Computed values

crystal & symmetry & theory & calculated band gap [eV] \\
\hline
orthorhombic Y$_3$BiO$_7$ & Cmcm & r2SCAN & 1.9 \\